Calculated properties

Formula	Space group	System	Theory	Result
Na2AgAuTe2	P-6m2, hexagonal	-	DFT (r2SCAN)	density of states within about 0.2 eV of the Fermi level 0.025 states/eV per atom
Pt2Ge	I4/mmm, tetragonal	constrained to the Pt2Si lattice	DFT (r2SCAN)	density of states within about 0.2 eV of the Fermi level 0.238 states/eV per atom; mean Fermi velocity 11.01 10⁵ m/s; Drude plasma energy (mean over directions) 7.313 eV; Drude plasma energy (in the basal plane) 6.027 eV; Drude plasma energy (along c) 9.369 eV; resistivity times mean free path, ρλ (mean over directions) 11.02 10⁻¹⁶ Ω m²
Hf2Co3Ge	-	(10-10) film, about 9 Å thick (on the ordered crystal's own axes), with Mn for the outermost Co	DFT (PBEsol)	density of states within about 0.2 eV of the Fermi level 0.902 states/eV per atom; spin polarisation near the Fermi level -13.86 %; largest spin moment on one atom 3.282 μB
TaAuAl	P6_3/mmc, hexagonal	-	r²SCAN+SOC	density of states within about 0.2 eV of the Fermi level 0.609 states/eV per atom